With HSE06 hybrid DFT, we obtain for CuMo2Nb [#40] a conventional cell volume (Z = 4) of 241.6 Å³ and a volume per atom of 15.10 Å³.
With PET-MAD-S 1.6 (machine-learned potential), we obtain for MgIn2 [C2/c] (remark: doubtful) a conventional cell volume of 284.6 Å³ and a number of atoms in the cell of 12.
Calculations on HfSnSi2CGe3 [Cm] with r2SCAN+SOC yield a conventional cell volume of 322.2 Å³, a number of formula units Z of 2 and a volume per atom of 20.14 Å³.
Calculations on PbCdAu6 [#25] with r2SCAN meta-GGA yield a conventional cell volume of 154.8 Å³, a number of formula units Z of 1 and a volume per atom of 19.35 Å³.
Calculations on C17H15N2O3P [#2] with r2SCAN+rVV10 yield a conventional cell volume (Z = 2) of 723.5 Å³.
With DFT (PBEsol), we obtain for Ge [#206] a conventional cell volume of 335.7 Å³ and a number of atoms in the cell of 16.
Calculations on TaSr2RbO5 [#71] with DFT (PBEsol) yield a conventional cell volume (Z = 2) of 285.0 Å³.
Calculations on MAX-phase AlTi2N with HSE06 hybrid DFT yield a conventional cell volume of 103.2 Å³ and a number of atoms in the cell of 8.
Calculations on GaAlTi2O6 [#146] with MACE-MPA-0 (machine-learned potential) yield a conventional cell volume (hexagonal axes) of 303.7 Å³ and a number of atoms in the cell of 30.
Calculations on Ti6CuAg2 [I4/mmm] with r2SCAN meta-GGA yield a conventional cell volume (Z = 2) of 296.5 Å³.
With r2SCAN meta-GGA, we obtain for Rh2ZnGe [Fm-3m] a conventional cell volume (Z = 4) of 215.4 Å³.
Calculations on Hf5Se2S13 [P21/m] with HSE06+D3 yield a conventional cell volume of 792.8 Å³ and a number of formula units Z of 2.
With HSE06+D3(BJ), we obtain for TaHf2Te6 [#12] a conventional cell volume (Z = 2) of 491.7 Å³.
Calculations on L12 Co3Ti [#221] with DFT (PBEsol) yield a conventional cell volume (4 atoms) of 44.44 Å³ and a volume per atom of 11.11 Å³.
With PET-OMAD-S (machine-learned potential), we obtain for CuMo [#51] a conventional cell volume of 53.63 Å³ and a number of formula units Z of 2.
With DFT (PBEsol), we obtain for Pb3CaSe4 [#221] a conventional cell volume of 222.3 Å³ and a number of formula units Z of 1.
With MACE-MPA-0 (machine-learned potential), we obtain for LiRu2Si [Fm-3m] a conventional cell volume (Z = 4) of 197.2 Å³ and a volume per atom of 12.33 Å³.
Calculations on Ti [#229] with revPBE yield a conventional cell volume of 35.45 Å³ and a number of atoms in the cell of 2.
Calculations on Pd5Co [#65] with MEAM (force field) yield a conventional cell volume of 167.5 Å³ and a number of formula units Z of 2.
Calculations on Co3NiAs3S5 [#146] with r2SCAN meta-GGA yield a conventional cell volume (hexagonal axes, Z = 3) of 523.4 Å³ and a volume per atom of 14.54 Å³.
With optB86b-vdW, we obtain for Cd2ZnTi [#123] a conventional cell volume of 71.97 Å³ and a number of atoms in the cell of 4.
With AM05, we obtain for Cu2BaGeS4 [#152] a conventional cell volume of 510.4 Å³ and a number of atoms in the cell of 24.
Calculations on Ta4As3P5 [P1] with SCAN+rVV10 yield a conventional cell volume (12 atoms) of 196.9 Å³.
Calculations on IrRuCaC2 [#119] with r2SCAN meta-GGA yield a conventional cell volume (10 atoms) of 142.5 Å³ and a volume per atom of 14.25 Å³.